{"formula": "HfTiMoRh", "sg": "No. 99", "xc": "DFT (r2SCAN)", "field gradient Vzz (Ti) [×10²¹ V/m²]": 0.21, "field gradient's asymmetry (Ti)": 0.00, "quadrupole coupling size (Ti) [MHz]": 1.23, "highest NQR line (Ti) [MHz]": 0.263, "field gradient Vzz (Mo) [×10²¹ V/m²]": 9.25, "field gradient's asymmetry (Mo)": 0.00}
{"formula": "Au₂AsP₂", "sg": "No. 12", "case": "free holes", "xc": "HSE06 + spin-orbit coupling", "highest power factor over relaxation time (300 K) [×10¹⁰ W/(m K² s)]": 9.4, "highest power factor over relaxation time (600 K) [×10¹⁰ W/(m K² s)]": 25, "highest power factor over relaxation time (900 K) [×10¹⁰ W/(m K² s)]": 41}
{"formula": "cubic CaF₂(111) with a GaSe(0001) (P6̄m2) overlayer", "xc": "r²SCAN+rVV10", "work of separation [J/m²]": 0.322, "shortest distance across [Å]": 3.34, "interface dipole [eV]": -0.272}
{"formula": "ScHfCuGa", "sg": "F-43m", "xc": "DFT (r2SCAN)", "colour CIELAB (L*)": 75, "colour CIELAB (a*)": 3, "colour CIELAB (b*)": 3, "colour CIELAB (C*)": 4}